DFT results

Cr2Mn4Al3C3 (space group C2/c)
functional: r2SCAN
volume of the conventional unit cell (Z = 4): 563.5 Å³

Nb2CN (space group Amm2)
functional: PET-MAD-S 1.6 (machine-learned potential)
volume of the conventional unit cell: 270.0 Å³
number of formula units Z: 6

SnPb₃Se₄ (space group P4/mmm, No. 123)
functional: HSE06
volume of the conventional unit cell (Z = 1): 231.2 Å³

AgPd (space group P6̄m2, No. 187)
functional: r²SCAN-L
volume of the conventional unit cell (2 atoms): 32.73 Å³

wurtzite MgSe (space group P63mc)
functional: HSE06
volume of the conventional unit cell (Z = 2): 105.6 Å³
volume per atom: 26.40 Å³

wurtzite InP
functional: r2SCAN
volume of the conventional unit cell (Z = 2): 102.9 Å³

Ga₂Fe₂YB (space group P4/mmm, No. 123)
functional: r2SCAN
volume of the conventional unit cell (Z = 1): 87.30 Å³
volume per atom: 14.55 Å³

Y₃PBi₂ (space group P3̄m1, No. 164)
functional: MACE-MPA-0 (machine-learned potential)
volume of the conventional unit cell: 169.9 Å³
number of formula units Z: 1

Al₂CuCo (space group Pmn2₁, No. 31)
functional: EAM (force field)
remark: doubtful: it relaxed to a cell whose proportions differ from the given one's by over 8%
volume of the conventional unit cell: 111.8 Å³
number of atoms in the cell: 8

rock-salt PbTe
functional: r2SCAN
volume of the conventional unit cell: 279.0 Å³
number of formula units Z: 4
volume per atom: 34.87 Å³

AlSb (space group F4̄3m, No. 216)
functional: PBE
volume of the conventional unit cell (Z = 4): 240.5 Å³
volume per atom: 30.06 Å³

In₂₄AgAs₇Se₂₄ (space group P1, No. 1)
functional: r²SCAN+rVV10
volume of the conventional unit cell: 1621 Å³
number of atoms in the cell: 56
volume per atom: 28.95 Å³

HfSSe (space group P3m1)
functional: rev-vdW-DF2
volume of the conventional unit cell: 70.17 Å³
number of formula units Z: 1
volume per atom: 23.39 Å³

TiHfO₄ (space group P4̄m2, No. 115)
functional: MACE-MPA-0 (machine-learned potential)
volume of the conventional unit cell (6 atoms): 64.26 Å³
volume per atom: 10.71 Å³

Ge₂STe (space group Pmc2₁, No. 26)
functional: r2SCAN
remark: doubtful: it relaxed to a cell whose proportions differ from the given one's by over 8%
volume of the conventional unit cell: 254.6 Å³
number of atoms in the cell: 8
volume per atom: 31.82 Å³

KCuC2 (space group P42/mmc)
functional: PBEsol
volume of the conventional unit cell (Z = 2): 177.9 Å³

Bi₂Mg₂Ca (space group P3̄m1, No. 164)
functional: r2SCAN
volume of the conventional unit cell: 150.6 Å³
number of atoms in the cell: 5

Pt₂Tc (space group I4/mmm, No. 139)
functional: r2SCAN
volume of the conventional unit cell (Z = 2): 88.86 Å³

CaAs (space group P-62m)
functional: HSEsol
volume of the conventional unit cell: 309.2 Å³
number of atoms in the cell: 12
volume per atom: 25.77 Å³

Si₆Ge₂CSn₃ (space group Cm, No. 8)
functional: PBEsol
volume of the conventional unit cell: 518.7 Å³
number of formula units Z: 2

HgZn₂LaSi (space group Fmm2, No. 42)
functional: HSE06
volume of the conventional unit cell (20 atoms): 411.1 Å³

Sb2Se2Te (space group R3m)
functional: LDA
volume of the conventional unit cell (hexagonal axes, Z = 3): 411.1 Å³

CuYP₂S₆ (space group P2₁, No. 4)
functional: r2SCAN
volume of the conventional unit cell: 451.0 Å³
number of atoms in the cell: 20
volume per atom: 22.55 Å³

Mg₄S₅O₃ (space group R3, No. 146)
functional: r2SCAN
volume of the conventional unit cell (hexagonal axes): 539.0 Å³
number of formula units Z: 3